At the PBEsol+DMFT level, LiSmPd2P2 (P-3m1) (on the lattice of LiSmCu2P2) shows a highest long-lived on-site d-electron moment in the paramagnetic (PM) phase of 0.019 Bohr magnetons, a max. instantaneous d moment of 0.756 Bohr magnetons and a m*/m_band of 1.017.